| Formula | Symmetry | System | Method | Remark | Result | lab value |
|---|---|---|---|---|---|---|
| DyNiGe2 | #63 | - | r2SCAN | - | bulk modulus 112 GPa | - |
| MgCl2 | I-42d | - | HISS | - | computed smallest direct gap 7.578 eV | MgCl2 (R-3m): band gap = 9.2 eV |
| HfB2 contact on β-Ga2O3(001) | - | - | r2SCAN | - | interface energy 0.11 J/m² | - |
| CsCl-type PdAl | - | - | r2SCAN | - | volume 14.2 Å³/atom | - |
| C4H6FN3Zn | I-42d | - | r2SCAN | signs depend on the cell's orientation | second-harmonic coefficient (d14) -0.08 pm/V | - |
| AcReH9 | #194 | - | r2SCAN | - | density 7.02 g/cm³ | - |
| LaRu2Ga2B | #123 | - | r2SCAN | - | colour CIELAB (L*) 72; colour CIELAB (a*) 4; colour CIELAB (b*) 3; colour CIELAB (C*) 5 | - |
| barium indium niobate | #225 | valence-band holes | HSE06 with spin–orbit coupling | - | Seebeck coefficient at 600 K (doping 1e+18 per cm³) 828 μV/K; Seebeck coefficient at 600 K (doping 1e+19 per cm³) 630 μV/K; Seebeck coefficient at 600 K (doping 1e+20 per cm³) 432 μV/K; Seebeck coefficient at 600 K (doping 1e+21 per cm³) 238 μV/K | - |
| Sc4IrAg2Zn | #166 | at 12 GPa | LDA | - | computed band gap 0.00 eV | - |
| Ag4Zn15Al | #123 | - | r2SCAN | - | interband ε2 (3 eV) 8.1; interband ε2 (5 eV) 2.3 | - |
| Hf2CoIn | #123 | FM | r2SCAN | - | net moment 0.30 μB/atom | - |
| Fe9Al2Pt | #164 | - | PBEsol | - | bulk modulus 160 GPa | - |
| melt-quenched amorphous zirconium aluminum hafnium oxynitride (Al/(Zr+Al+Hf) = 0.3, Hf/(Zr+Al+Hf) = 0.28, N/(N+O) = 0.1) | - | - | r2SCAN+rVV10 | a learned potential made the glass; this method failed its lab check; its conductivities tend to be low | Allen-Feldman thermal conductivity (600 K) 1.13 W/(m K) | - |
| Ca4SbAsO | #107 | valence-band holes | r2SCAN with spin–orbit coupling | - | highest power factor over relaxation time (300 K) 5.3 ×10¹⁰ W/(m K² s); highest power factor over relaxation time (600 K) 16 ×10¹⁰ W/(m K² s); highest power factor over relaxation time (900 K) 28 ×10¹⁰ W/(m K² s) | - |
| CuNi12O6(OH)10F4 | C2/m | - | r2SCAN+U | - | volume 8.6 Å³/atom | - |
| boron oxyfluoride | #8 | - | r2SCAN | signs depend on the cell's orientation | second-harmonic coefficient (d32) -0.91 pm/V; second-harmonic coefficient (d12) -0.77 pm/V; second-harmonic coefficient (d11) 0.43 pm/V; second-harmonic coefficient (d13) 0.39 pm/V; second-harmonic coefficient (d33) 0.23 pm/V; second-harmonic coefficient (d31) 0.22 pm/V | - |
| Cu2WSe4 | P-42m | - | r2SCAN with spin–orbit coupling | The undoped crystal's own electrons and holes change the coefficient by 10 μV/K or more up to 10¹⁸ per cm³ at 900 K, and the second set's often at heavier doping and lower temperature too. Those values hang on the gap, and on giving electrons and holes the same relaxation time. r2SCAN usually makes a gap too narrow. HSE06 gives these bands a gap of 1.59 eV | undoped conductivity over relaxation time (600 K) 0.00034 ×10¹⁸ per Ω m s; undoped conductivity over relaxation time (900 K) 0.019 ×10¹⁸ per Ω m s | - |
| NaLiGeBr4 | Imma | - | r2SCAN+rVV10 | - | electron density of states mass 1.1 m_e; effective density of conduction states at 300 K 2.8e+19 per cm³; distance to the next conduction band 0.68 eV; hole mass 1.3 m_e; hole density of states mass 1.7 m_e; effective density of valence states at 300 K 5.6e+19 per cm³ | - |
| ScInAl2N4 | #12 | (001)-plane biaxial strain: +1% | r2SCAN | - | energy relative to the unstrained cell 2.566 meV/atom; mean in-plane stress, positive in tension 4.249 GPa | - |
| ZnZrNb2O8 | C2/c | - | r2SCAN | - | net moment 0.00 μB/atom | - |
| NbRhAu(110) slab | #107 | d_slab = 4.7 Å | MGGAC | - | work function 4.77 eV | - |
| SrGdTiVO6 | #4 | - | r2SCAN | the magnetic order is undecided | largest atomic moment 6.86 μB; magnetisation 0.50 T; lead of parallel spins over the best other order -13 meV per magnetic atom | - |
| Ba2Ca2BiSbN | #107 | - | r2SCAN+rVV10 | - | width of hyperbolic range 0.00 eV; mean interband ε2 from 800 to 2500 nm 6.2 | - |
| Ti2ZrC | #194 | - | PBEsol | - | lowest optical phonon at the zone centre (negative if imaginary) 19.46 cm⁻¹ | - |